DFT results

With DFT (r2SCAN), we obtain for hexagonal Zr3Ti3Ga2Si in #189 an energy above hull of 0.0 meV/atom, a cohesive energy of 5.25 eV/atom, a states at Fermi level of 0.84 per eV per atom, an unenhanced Sommerfeld coefficient of 17.82 mJ/(mol K²) and a density of 5.91 g/cm³.

With DFT (r2SCAN), we obtain for hexagonal CePdHg in #189 an energy above hull of 0.0 meV/atom, a cohesive energy of 3.56 eV/atom, a states at Fermi level of 0.87 per eV per atom, an unenhanced Sommerfeld coefficient of 6.18 mJ/(mol K²), a density of 10.73 g/cm³ and a formation energy with spin-orbit coupling of -0.748 eV/atom.

With r²SCAN+rVV10, we obtain for rhombohedral PtRhTe3 in #166 an energy above hull of 30 meV/atom, a cohesive energy of 4.30 eV/atom, a states at Fermi level of 0.51 per eV per atom, an unenhanced Sommerfeld coefficient of 6.05 mJ/(mol K²), a density of 9.60 g/cm³ and a formation energy with spin-orbit coupling of -0.399 eV/atom.

Calculations on tetragonal Sr2Pt4Ga3Ge in #115 with DFT (r2SCAN) yield an energy above hull of 4 meV/atom, a cohesive energy of 4.78 eV/atom, a states at Fermi level of 0.46 per eV per atom, an unenhanced Sommerfeld coefficient of 10.8 mJ/(mol K²), a density of 10.4 g/cm³ and a formation energy with spin-orbit coupling of -0.885 eV/atom.